{"compound": "La3YIn4", "space_group": "P4/mmm", "system": "+1.5% [100] uniaxial strain", "method": "DFT-r2SCAN", "calculated band gap Eg [eV]": 0.00}
{"compound": "Sc2In3N5", "space_group": "Imm2", "method": "DFT-PBEsol", "lowest zone-center optical phonon frequency (negative if imaginary) [cm⁻¹]": 77.28}